{"compound": "Na₃CuV₃O₈", "space_group": "#2", "method": "PBE+U", "unit cell volume (Z = 1) [Å³]": 171.8}
{"compound": "Ca₂Zn₃", "space_group": "#127", "method": "SevenNet-0 (machine-learned potential)", "remark": "doubtful: it relaxed to a cell whose proportions differ from the given one's by over 8%", "volume of the conventional unit cell [Å³]": 235.9, "number of formula units Z": 2, "volume per atom [Å³]": 23.59}
{"compound": "ScNbSi2", "space_group": "Amm2", "method": "GGA-PBEsol", "volume of the conventional unit cell [Å³]": 130.2, "number of formula units Z": 2}
{"compound": "NiPdGe₂", "space_group": "#31", "method": "SevenNet-l3i5 (machine-learned potential)", "unit-cell volume [Å³]": 120.9, "number of atoms in the cell": 8}
{"compound": "ZrWCoSi₂", "space_group": "#22", "method": "r2SCAN+rVV10", "unit cell volume (Z = 4) [Å³]": 302.5}
{"compound": "TiMoRu₂Si₂", "space_group": "#26", "method": "SevenNet-0 (machine-learned potential)", "conventional cell volume [Å³]": 172.2, "number of atoms in the cell": 12}
{"compound": "elemental bismuth", "space_group": "#194", "method": "GAM", "remark": "doubtful: it relaxed to a cell whose proportions differ from the given one's by over 8%", "volume of the unit cell (4 atoms) [Å³]": 203.2}
{"compound": "BaLa2MgCo", "space_group": "P4/mmm", "method": "r²SCAN", "cell volume V [Å³]": 160.2, "number of formula units Z": 1}
{"compound": "MgMn₄O₅", "space_group": "#156", "method": "PBE+U", "unit cell volume [Å³]": 274.6, "number of atoms in the cell": 20}
{"compound": "BaSrBi₂S₅", "space_group": "#8", "method": "SevenNet-l3i5 (machine-learned potential)", "volume of the conventional unit cell (18 atoms) [Å³]": 540.1}
{"compound": "Ti₂O(PO₄)₂", "space_group": "#139", "method": "r²SCAN", "unit-cell volume (Z = 2) [Å³]": 476.6}
{"compound": "Rh₂Al₂Bi", "space_group": "#156", "method": "r2SCAN+rVV10", "cell volume V [Å³]": 1399, "number of atoms in the cell": 80}
{"compound": "TiTa₃C", "space_group": "#31", "method": "r²SCAN", "unit cell volume (Z = 2) [Å³]": 154.5}
{"compound": "TiW₈", "space_group": "#139", "method": "r²SCAN", "unit cell volume (Z = 2) [Å³]": 285.5}
{"compound": "Al3AsSb2", "space_group": "Imm2", "method": "PET-OMat-S (machine-learned potential)", "unit cell volume [Å³]": 333.9, "number of atoms in the cell": 12}
{"compound": "Ru₂AgGe", "space_group": "#1", "method": "r²SCAN", "volume of the unit cell (Z = 20) [Å³]": 1194}
{"compound": "Al₃GaSi₂O₁₀", "space_group": "#8", "method": "GGA-PBEsol", "conventional cell volume [Å³]": 303.7, "number of formula units Z": 2, "volume per atom [Å³]": 9.492}
{"compound": "CsTiTe₂", "space_group": "#12", "method": "r²SCAN", "cell volume (Z = 2) [Å³]": 275.0}
{"compound": "3C-gallium(III) phosphide", "method": "r²SCAN", "unit cell volume [Å³]": 162.0, "number of formula units Z": 4, "volume per atom [Å³]": 20.25}
{"compound": "Sc₃Pd₇", "space_group": "#12", "method": "r²SCAN", "cell volume V [Å³]": 321.2, "number of atoms in the cell": 20}
{"compound": "La₂IrAg", "space_group": "#166", "method": "r2SCAN+SOC", "volume of the conventional unit cell (hexagonal axes) [Å³]": 347.9, "number of formula units Z": 3}
{"compound": "CsPdC₂N₂Br", "space_group": "#139", "method": "HSE", "unit cell volume (28 atoms) [Å³]": 751.4}
{"compound": "Sm₂FeAl", "space_group": "#57", "method": "GGA-PBE", "conventional cell volume (Z = 4) [Å³]": 363.2}
{"compound": "Y₃LuSi₄", "space_group": "#8", "method": "optPBE-vdW", "cell volume V (Z = 2) [Å³]": 343.4}